Computed values

compound	space group	system	method	remark	result
IrRhTaYSb2	No. 24	-	r²SCAN	-	computed minimum vertical gap between the valence and conduction bands 1.40 eV
ZrVTe4	P-3m1	1 + 1 superlattice	HSEsol	-	computed E_gap 0.00 eV
amorphous HfSiO4/crystalline AuRu interface, with 7 interfacial O atoms per nm²	-	-	r²SCAN	a learned potential made the glass; this method failed its lab check	gate electrode EWF 6.334 eV
HfY2N2Se2	No. 142	-	r²SCAN	-	computed minimum vertical gap between the valence and conduction bands 1.75 eV
Pt5AuSi (platinum gold silicide)	No. 123	-	r²SCAN	-	ρλ product along the least favorable axis 10.1 ×10⁻¹⁶ Ω m²
V4Mo intermetallic	No. 166	-	r2SCAN+SOC	-	mean density of states in a window of roughly ±0.2 eV centred on EF 1.378 states/eV per atom
Ni2Rh2Zn3 intermetallic	No. 12	-	r²SCAN	-	Vzz at the Ni nucleus -2.10 ×10²¹ V/m²; η of the EFG at Ni 0.25; Ni NQCC (absolute value) 8.23 MHz; Ni NQR frequency ν_NQR (highest line) 4.15 MHz; Vzz at the Rh nucleus -2.63 ×10²¹ V/m²; η of the EFG at Rh 0.63
ordered Mg0.5Zn0.5Se	No. 31	fluorine at the selenium position (FSe), Wyckoff site 2a, (x, y, z) = (0, 0.87, 0.24), atomic chemical potentials minimizing the defect formation energy	r2SCAN+rVV10 with HSE06 band edges	-	E_form at the VBM (q = +1) -0.09 eV; E_form at the VBM (q = -1) 4.62 eV
Cu6Au3Ga	P21/m	-	r²SCAN	-	ρλ product along the least favorable axis 12.0 ×10⁻¹⁶ Ω m²
parakeldyshite (ZrNa2Si2O7)	-	for T = 300 K	r²SCAN	-	κ_lat 1.9 W/m·K; κ_lat without phonon-isotope scattering 2.0 W/m·K; lattice thermal conductivity of a polycrystal with 100 nm grains 1.8 W/m·K; lattice thermal diffusivity (D_lat) 0.83 mm²/s; constant-volume heat capacity 2.36 MJ/(m³ K); specific-heat-weighted anharmonic phonon linewidth in percent of frequency 4.1
rock-salt PbSe	Fm-3m	-	r2SCAN+rVV10 with HSE06 band edges	-	p-type doping limit above the VBM -0.73 eV; n-type pinning energy below the conduction band minimum -0.26 eV
Zr4HfCN4	No. 160	-	r²SCAN	-	a 3.254 Å; length of lattice vector c 39.82 Å; density 8.341 g/cm³; avg. NN distance rNN 2.276 Å; shortest Zr–neighbor distance in the first coordination shell 2.278 Å; maximum distance from Zr to its first-shell neighbors 2.375 Å